Simulation summary

CaLa2B10O19 [C2]; r2SCAN; max. EO coefficient r_ij 1.60 pm/V; max. electro-optic FOM (n³r) 8.06 pm/V; max. EO figure of merit n³r/ε_r (ε_r parallel to the field) 0.96 pm/V
BeSiP2 [I-42d]; r2SCAN; max. EO coefficient r_ij 0.93 pm/V; max. electro-optic FOM (n³r) 23.7 pm/V; max. EO figure of merit n³r/ε_r (ε_r parallel to the field) 2.41 pm/V
GaAlSb2 [P-4m2]; r²SCAN and r²SCAN+rVV10; max. EO coefficient r_ij 3.91 pm/V; max. electro-optic FOM (n³r) 170 pm/V; max. EO figure of merit n³r/ε_r (ε_r parallel to the field) 12.5 pm/V
MgAl2Te2Se2 [C2, No. 5]; r²SCAN and r²SCAN+rVV10; max. EO coefficient r_ij 2.62 pm/V; max. electro-optic FOM (n³r) 35.6 pm/V; max. EO figure of merit n³r/ε_r (ε_r parallel to the field) 4.46 pm/V